We ran r²SCAN on AuLi5O4 [No. 12] and found that its cell volume V (Z = 2) is 203.2 Å³.